[r²SCAN] ordered Ta0.5Nb1.5Se (C2/m, #12): Ta 5d projected DOS at the Fermi level (states/eV per Ta atom) = 0.47, Nb 4d projected DOS at the Fermi level (states/eV per Nb atom) = 0.72, Se 4p projected DOS at the Fermi level (states/eV per Se atom) = 0.11
[r²SCAN] CaAg2In (Fm-3m, #225): Ca 3d projected DOS at the Fermi level (states/eV per Ca atom) = 0.48, Ag 4d projected DOS at the Fermi level (states/eV per Ag atom) = 0.053, In 5s projected DOS at the Fermi level (states/eV per In atom) = 0.038, In 5p projected DOS at the Fermi level (states/eV per In atom) = 0.74
[r²SCAN] Sr3Mg2In3 (Immm, #71): Sr 4d projected DOS at the Fermi level (states/eV per Sr atom) = 0.42, In 5s projected DOS at the Fermi level (states/eV per In atom) = 0.038, In 5p projected DOS at the Fermi level (states/eV per In atom) = 0.53
[r²SCAN] Mg3RhPd2In3 (P-62m): Rh 4d projected DOS at the Fermi level (states/eV per Rh atom) = 0.74, Pd 4d projected DOS at the Fermi level (states/eV per Pd atom) = 0.14, In 5s projected DOS at the Fermi level (states/eV per In atom) = 0.088, In 5p projected DOS at the Fermi level (states/eV per In atom) = 0.46
[r²SCAN] UIr2Si2 (I4/mmm): U 6d projected DOS at the Fermi level (states/eV per U atom) = 0.39, U 5f projected DOS at the Fermi level (states/eV per U atom) = 0.72, Ir 5d projected DOS at the Fermi level (states/eV per Ir atom) = 0.23, Si 3p projected DOS at the Fermi level (states/eV per Si atom) = 0.10
[r²SCAN] ScRuCuGa (F-43m, #216): Sc 3d projected DOS at the Fermi level (states/eV per Sc atom) = 0.55, Ru 4d projected DOS at the Fermi level (states/eV per Ru atom) = 0.74, Cu 3d projected DOS at the Fermi level (states/eV per Cu atom) = 0.15, Ga 4s projected DOS at the Fermi level (states/eV per Ga atom) = 0.046, Ga 4p projected DOS at the Fermi level (states/eV per Ga atom) = 0.40
[r²SCAN] TiNiAuAl (F-43m, #216): Ti 3d projected DOS at the Fermi level (states/eV per Ti atom) = 1.13, Ni 3d projected DOS at the Fermi level (states/eV per Ni atom) = 0.65, Au 5d projected DOS at the Fermi level (states/eV per Au atom) = 0.15, Al 3p projected DOS at the Fermi level (states/eV per Al atom) = 0.29
[r²SCAN] Y3Zr (P-6m2, #187): Y 4d projected DOS at the Fermi level (states/eV per Y atom) = 0.59, Zr 4d projected DOS at the Fermi level (states/eV per Zr atom) = 0.94
[r²SCAN] LaY3 (P63/mmc, #194): La 5d projected DOS at the Fermi level (states/eV per La atom) = 0.92, La 4f projected DOS at the Fermi level (states/eV per La atom) = 0.082, Y 4d projected DOS at the Fermi level (states/eV per Y atom) = 0.75
[r²SCAN] TaMn2Pt3 (P4/mmm): Ta 5d projected DOS at the Fermi level (states/eV per Ta atom) = 0.60, Mn 3d projected DOS at the Fermi level (states/eV per Mn atom) = 0.083, Pt 5d projected DOS at the Fermi level (states/eV per Pt atom) = 0.12
[r²SCAN] Ta4IrC2 (Cmcm, #63): Ta 5d projected DOS at the Fermi level (states/eV per Ta atom) = 0.53, Ir 5d projected DOS at the Fermi level (states/eV per Ir atom) = 0.85, C 2p projected DOS at the Fermi level (states/eV per C atom) = 0.11
[r²SCAN] Hf2RhPd (C2/m): Hf 5d projected DOS at the Fermi level (states/eV per Hf atom) = 0.82, Rh 4d projected DOS at the Fermi level (states/eV per Rh atom) = 0.29, Pd 4d projected DOS at the Fermi level (states/eV per Pd atom) = 0.13
[r²SCAN] Ba2AgZn4Ga3 (P-4m2, #115): Ba 5d projected DOS at the Fermi level (states/eV per Ba atom) = 0.58, Ag 4d projected DOS at the Fermi level (states/eV per Ag atom) = 0.038, Zn 3d projected DOS at the Fermi level (states/eV per Zn atom) = 0.011, Ga 4s projected DOS at the Fermi level (states/eV per Ga atom) = 0.033, Ga 4p projected DOS at the Fermi level (states/eV per Ga atom) = 0.59
[r2SCAN+rVV10] W3Te4 (R-3, #148): W 5d projected DOS at the Fermi level (states/eV per W atom) = 0.41, Te 5s projected DOS at the Fermi level (states/eV per Te atom) = 0.010, Te 5p projected DOS at the Fermi level (states/eV per Te atom) = 0.24
[r²SCAN] VCoNi2 (Amm2, #38): V 3d projected DOS at the Fermi level (states/eV per V atom) = 1.00, Co 3d projected DOS at the Fermi level (states/eV per Co atom) = 0.54, Ni 3d projected DOS at the Fermi level (states/eV per Ni atom) = 0.45
[r²SCAN] InSn3 (I4/mmm, #139): In 5s projected DOS at the Fermi level (states/eV per In atom) = 0.12, In 5p projected DOS at the Fermi level (states/eV per In atom) = 0.21, Sn 5s projected DOS at the Fermi level (states/eV per Sn atom) = 0.070, Sn 5p projected DOS at the Fermi level (states/eV per Sn atom) = 0.36
[r²SCAN] Heusler PrAg2In: Pr 5d projected DOS at the Fermi level (states/eV per Pr atom) = 0.67, Ag 4d projected DOS at the Fermi level (states/eV per Ag atom) = 0.041, In 5s projected DOS at the Fermi level (states/eV per In atom) = 0.014, In 5p projected DOS at the Fermi level (states/eV per In atom) = 0.39
[r²SCAN] Sc2IrIn8 (P4/mmm, #123): Sc 3d projected DOS at the Fermi level (states/eV per Sc atom) = 0.60, Ir 5d projected DOS at the Fermi level (states/eV per Ir atom) = 0.37, In 5s projected DOS at the Fermi level (states/eV per In atom) = 0.078, In 5p projected DOS at the Fermi level (states/eV per In atom) = 0.21
[r²SCAN] Y2Ru3Ir (R-3m, #166): Y 4d projected DOS at the Fermi level (states/eV per Y atom) = 0.23, Ru 4d projected DOS at the Fermi level (states/eV per Ru atom) = 1.00, Ir 5d projected DOS at the Fermi level (states/eV per Ir atom) = 0.91
[r²SCAN] NiRu2 (C2/c, #15): Ni 3d projected DOS at the Fermi level (states/eV per Ni atom) = 1.13, Ru 4d projected DOS at the Fermi level (states/eV per Ru atom) = 0.86
[r²SCAN] Zr5VSb2 (I4/mcm, #140): Zr 4d projected DOS at the Fermi level (states/eV per Zr atom) = 1.02, V 3d projected DOS at the Fermi level (states/eV per V atom) = 0.74, Sb 5s projected DOS at the Fermi level (states/eV per Sb atom) = 0.013, Sb 5p projected DOS at the Fermi level (states/eV per Sb atom) = 0.13
[r²SCAN] MnRu3Al2 (Cmmm): Mn 3d projected DOS at the Fermi level (states/eV per Mn atom) = 0.30, Ru 4d projected DOS at the Fermi level (states/eV per Ru atom) = 0.73, Al 3p projected DOS at the Fermi level (states/eV per Al atom) = 0.14
[r²SCAN] TaAgAl2 (P4/mmm, #123): Ta 5d projected DOS at the Fermi level (states/eV per Ta atom) = 0.62, Ag 4d projected DOS at the Fermi level (states/eV per Ag atom) = 0.042, Al 3p projected DOS at the Fermi level (states/eV per Al atom) = 0.095
[r²SCAN] ScZrAg2 (P4mm, #99): Sc 3d projected DOS at the Fermi level (states/eV per Sc atom) = 1.17, Zr 4d projected DOS at the Fermi level (states/eV per Zr atom) = 1.15, Ag 4d projected DOS at the Fermi level (states/eV per Ag atom) = 0.030